We ran r2SCAN+rVV10 on potassium terbium hafnium sulfide (K3Tb3HfS8) (R-3m, no. 166) and found that its energy separation between the two highest valence bands is 0.00 eV. When Ni2O5S (I4_1/amd, no. 141) is calculated with hybrid DFT (HSE06), the calculated Eg^dir is 4.37 eV, the density is 4.36 g/cm3 and the ΔE vs. competing phases is 63 meV atom⁻¹. When C6H16I4N2Pb (P2_1/c, no. 14) is calculated with r2SCAN shifted to the HSE06 gap+SOC, the refractive index n for 589 nm light polarised nearly normal to the b–c plane is 2.11, the refractive index at 589 nm at 4° to the c axis is 2.21 and the real part of the refractive index for E ∥ b at 589 nm is 2.22. When CuAsO3 (R-3, no. 148) is calculated with DFT (r2SCAN) (remark: elastically unstable), the density is 5.89 g/cm3. When Ba3Sr2Mg2 (R-3m) is calculated with DFT (r2SCAN), the distance between the nearest barium and magnesium atoms is 3.62 angstrom and the distance between the nearest strontium and magnesium atoms is 3.73 angstrom. We ran DFT (r2SCAN) on intermetallic NbVWMo (F-43m, no. 216) and found that its mean atoms-in-molecules (AIM) basin volume for Nb is 14.9 Å3, its mean atoms-in-molecules (AIM) basin volume for V is 11.2 Å3, its mean atoms-in-molecules (AIM) basin volume for W is 19.4 Å3 and its mean atoms-in-molecules (AIM) basin volume for Mo is 16.8 Å3. We ran r2SCAN+rVV10 on sodium magnesium gallium telluride (NaMg2GaTe4) (I-4, no. 82) and found that its elastic shear modulus is 10 GPa and its elastic modulus is 27 GPa. We ran DFT (r2SCAN) on intermetallic Sc2Zn3In3 (Pm, no. 6) and found that its Sc 3d PDOS at EF (states/eV/Sc atom) is 0.66, its Zn 3d PDOS at EF (states/eV/Zn atom) is 0.008, its In 5s PDOS at EF (states/eV/In atom) is 0.040 and its In 5p PDOS at EF (states/eV/In atom) is 0.23. We ran r2SCAN+SOC on electrons in potassium thorium fluoride (K2ThF6) (P-62m, no. 189) (remark: The electrons are so heavy that they may hop rather than move in bands, which the calculation assumes) and found that its peak thermoelectric power factor per relaxation time at 300 K is 4.8 ×10¹⁰ W/(m K² s), its peak thermoelectric power factor per relaxation time at 600 K is 4.0 ×10¹⁰ W/(m K² s) and its peak thermoelectric power factor per relaxation time at 900 K is 3.9 ×10¹⁰ W/(m K² s). When palladium telluride (Pd5Te6) (C2/m, no. 12) is calculated with DFT (r2SCAN), the elastic shear modulus is 18.4 GPa, the elastic modulus is 50.1 GPa, the Poisson's ratio ν is 0.36, the density is 8.23 g/cm3, the bulk modulus B is 60.0 GPa and the Ranganathan–Ostoja-Starzewski anisotropy index is 3.5. We ran DFT (r2SCAN) on TiRhZnAl (F-43m) and found that its wavelength of the dip in R(λ) is 400 nm and its reflectivity at the dip is 39 %. When a (201) slab of calcium zirconium oxide (Ca2Zr3O8) (P-1, no. 2) is calculated with DFT (r2SCAN), the γ_surf is 1.02 J/m^2. We ran DFT (PBEsol) on intermetallic LaYPt2 (Amm2, no. 38) and found that its polycrystalline transverse sound velocity is 1.668 km s⁻¹ and its Debye temperature from elastic constants is 196.9 K. We ran DFT-LDA on cesium rubidium arsenide (CsRb2As) (Fm-3m, no. 225) and found that its direction-averaged hole mass mh (harmonic mean) is 0.758 m_0. When HfTa2 (P63/mmc) is calculated with PBEsol+SOC, the unscreened plasma frequency is 2.9 eV, the square root of the mean-square Fermi velocity is 0.21 ×10⁶ m/s, the D(EF) including both spins is 1.38 per eV per atom, the electron–phonon coupling constant λ is 0.70, the electron–phonon transport coupling constant λtr is 0.71 and the phonon energy at 50% of the integrated transport EPC strength λtr is 12 meV. We ran r2SCAN+rVV10 on intermetallic MgIn12Bi7 (R-3, no. 148) and found that its In 5s PDOS at EF (states/eV/In atom) is 0.13, its In 5p PDOS at EF (states/eV/In atom) is 0.22, its Bi 6s PDOS at EF (states/eV/Bi atom) is 0.028 and its Bi 6p PDOS at EF (states/eV/Bi atom) is 0.53. We ran DFT (r2SCAN) on lanthanum platinum aluminum silicide (La2Pt4AlSi3) (P-4m2, no. 115) (remark: metallic, and in good metals electrons carry most of the heat) and found that its B/G is 2.98, its speed of longitudinal sound waves is 4.52 km s⁻¹, its sound velocity vT (shear mode) is 2.18 km s⁻¹, its average speed of sound is 2.45 km s⁻¹, its Debye temperature TD is 275 K and its minimum lattice thermal conductivity κ_min is 0.70 W m⁻¹ K⁻¹. When Cs2CO3 (P2_1/c, no. 14) is calculated with optB88-vdW, the formation energy from the elements is -1.93 eV per atom. Measurements on it find a formation enthalpy of -274.2 kcal/mol (298 K). When cesium rubidium cobalt hydride (Cs2RbCoH6) (Fm-3m, no. 225) is calculated with DFT (r2SCAN), the B/G is 1.67, the speed of longitudinal sound waves is 3.25 km s⁻¹, the sound velocity vT (shear mode) is 1.87 km s⁻¹, the average speed of sound is 2.08 km s⁻¹, the Debye temperature TD is 241 K and the minimum lattice thermal conductivity κ_min is 0.59 W m⁻¹ K⁻¹. When Na3PO4 (Pmn2_1, no. 31) is calculated with DFT (r2SCAN), the me* is 0.53 m_0. We ran r2SCAN+rVV10 on amorphous Zr57Hf43 oxide (remark: a learned potential made the glass) and found that its optical relative permittivity ε_opt is 4.68 and its static dielectric constant κ is 24.8. When the point defect F_{i} in actinium scandium fluoride (AcScF6) (R-3, no. 148) is calculated with r2SCAN with HSE06 band edges, the zero-phonon line for electron capture in charge state 0 is 6.70 eV, the reorganization energy for electron capture by the q = 0 defect is 3.21 eV, the average phonon energy for electron capture in charge state 0 is 51 meV, the luminescence peak if a centre of charge 0 captures an electron radiatively is 3.49 eV and the emission FWHM at 300 K for electron capture in charge state 0 is 1.10 eV. When silver cadmium gallium telluride (AgCdGaTe3) (Cm, no. 8) is calculated with G0W0 with spin-orbit coupling, the calculated energy band gap is 0.73 eV. When the Ga_{Sn}–Ga_{Sn} complex in rutile SnO2 is calculated with PBE0, the binding energy (positive if bound) for Ga_{Sn}^× + Ga_{Sn}^× ⇌ (Ga_{Sn}-Ga_{Sn})^× is 0.34 eV, the binding energy (positive if bound) for Ga_{Sn}′ + Ga_{Sn}^× ⇌ (Ga_{Sn}-Ga_{Sn})′ is 0.38 eV and the binding energy (positive if bound) for Ga_{Sn}′ + Ga_{Sn}′ ⇌ (Ga_{Sn}-Ga_{Sn})′′ is -0.38 eV.